First-principles data

C2N2S (space group Cmce) by r²SCAN+rVV10 → total magnetic moment per formula unit 0.00 μB
Eu2ZnH6 (space group P-3m1) by GGA-PBEsol (remark: another spin order may be lower) → total magnetic moment per formula unit 13.94 μB